1. Sr2TiIrO6 (space group #12): PBEsol cell volume V (Z = 2) 237.5 Å³
2. Zr7TiTa8C16 (space group #2): r²SCAN volume of the conventional unit cell (32 atoms) 378.9 Å³
3. 2H-NbS2 (space group P63/mmc): HSE06+D3(BJ) unit cell volume 106.1 Å³, number of formula units Z 2, volume per atom 17.69 Å³
4. ZnTa15Si6N24 (space group #189): r²SCAN cell volume (46 atoms) 506.0 Å³
5. orthorhombic lanthanum lutetium oxide: PET-OMat-S (machine-learned potential) conventional cell volume (Z = 4) 293.7 Å³
6. Au8O3S (space group #111): MACE-MPA-0 (machine-learned potential) unit cell volume 233.7 Å³, number of formula units Z 1, volume per atom 19.48 Å³
7. Cu2HgPbS2Te2 (space group #42): LDA unit cell volume (Z = 4) 802.7 Å³
8. TlAlMo2O8 (space group P-3m1): r²SCAN unit-cell volume 197.5 Å³, number of atoms in the cell 12